{"compound": "K2NaAlSb2", "space_group": "Ibam", "method": "r2SCAN+rVV10", "electron effective mass along the c axis [m₀]": 0.54, "effective electron mass in the a direction [m₀]": 0.68, "conduction-band effective mass along b [m₀]": 0.77}
{"compound": "Ba7EuIr2O12", "space_group": "R32", "method": "r2SCAN", "electron effective mass in the ab plane [m₀]": 49, "electron effective mass along the c axis [m₀]": 38}
{"compound": "α-SSn", "method": "r2SCAN+rVV10", "conduction-band effective mass along b [m₀]": 0.18, "electron effective mass along the c axis [m₀]": 0.23, "effective electron mass in the a direction [m₀]": 0.55, "experimental value": "electron mass = 0.45 m_e (density-of-states, approximate)"}
{"compound": "Bi2MoNpO8", "space_group": "Cmmm", "method": "r2SCAN", "conduction-band effective mass along b [m₀]": 0.29, "effective electron mass in the a direction [m₀]": 12, "electron effective mass along the c axis [m₀]": 15}
{"compound": "BrCsO6Sb4", "space_group": "P6/mmm", "method": "r2SCAN+rVV10", "electron effective mass in the ab plane [m₀]": 0.60, "electron effective mass along the c axis [m₀]": 2.7}
{"compound": "Br4Nb", "space_group": "C2/m", "method": "r2SCAN+rVV10", "electron effective mass at 22° from the normal to the ab plane [m₀]": 1.5, "conduction-band effective mass along b [m₀]": 1.9, "electron effective mass me* at 2° to [10−1] [m₀]": 4.0}
{"compound": "C6H22Cl4N2Sn", "space_group": "P-1", "method": "r2SCAN+rVV10", "electron effective mass me* at 6° to [01−1] [m₀]": 0.79, "electron effective mass me* at 15° to [011] [m₀]": 1.1, "electron effective mass at 4° from the a axis [m₀]": 1.4}
{"compound": "CrCsO7V2", "space_group": "P2/c", "method": "r2SCAN+U", "conduction-band effective mass along b [m₀]": 4.3, "electron effective mass along the c axis [m₀]": 6.2}
{"compound": "glaserite-type K3O8V2Yb", "method": "r2SCAN", "electron effective mass in the ab plane [m₀]": 34}
{"compound": "F4KMn", "space_group": "P21/c", "method": "r2SCAN+U", "electron effective mass along the c axis [m₀]": 7.5, "conduction-band effective mass along b [m₀]": 8.0}
{"compound": "KLiO2Pb", "space_group": "C2/m", "method": "r2SCAN+rVV10", "conduction-band effective mass along b [m₀]": 0.73, "electron effective mass at 11° from the a axis [m₀]": 0.78, "electron effective mass at 11° from the normal to the ab plane [m₀]": 2.6}
{"compound": "Bi2CaO5", "space_group": "P21/c", "method": "r2SCAN", "conduction-band effective mass along b [m₀]": 1.4, "effective electron mass at 6° to the c direction [m₀]": 2.4, "effective mass of conduction electrons along a direction inclined 6° to the reciprocal lattice vector a* [m₀]": 11}